compound  space group  method  remark  result
Tl2AgCuTe2  No. 26  r2SCAN+rVV10  -  total magnetic moment per formula unit 0.00 μB
V2Mn3Al  No. 164  r2SCAN meta-GGA  -  total magnetic moment 4.09 μB per formula unit
CoAgCu6  No. 10  r2SCAN meta-GGA  another spin order may be lower  total magnetic moment per formula unit 1.83 μB
Ti4Ni2O  No. 160  r2SCAN meta-GGA  the magnetic order is undecided  total magnetic moment 2.56 μB/formula unit
Li5YS4  Immm  r2SCAN meta-GGA  -  magnetic moment per formula unit 0.00 μB
Co4MnAlGa2  No. 123  HSE06 hybrid DFT  other calculations of this phase find no net moment  magnetic moment 7.65 μB/formula unit
V2Ru3Ge  No. 65  r2SCAN meta-GGA  -  net moment 0.69 μB/formula unit
MnCo2CuInSi  No. 99  r2SCAN meta-GGA  the magnetic order is undecided  total spin moment per formula unit 5.03 μB
GdCo2IrPt2  Imma  PBEsol+U  another spin order may be lower  net magnetic moment per f.u. 9.1 μ_B
W6GeSi  Pmma  r2SCAN meta-GGA  -  magnetic moment per formula unit 0.00 μB
Li7Ge2O6F3  No. 148  r2SCANh  -  total magnetization 0.00 μB per formula unit
La8Se7  Fm-3m  r2SCAN meta-GGA  -  total magnetization 0.00 μB per formula unit
EuIn2As2  P63/mmc  GGA-PBE  -  total spin moment per formula unit 6.99 μB
Hf2Zr6C7  No. 212  r2SCAN meta-GGA  -  magnetic moment 0.00 μB per formula unit
Ba2Lu2O5  No. 55  r2SCAN meta-GGA  -  magnetic moment 0.00 μB/formula unit
CoMn  No. 221  GGA-PBE  -  net magnetic moment 4.05 μB per formula unit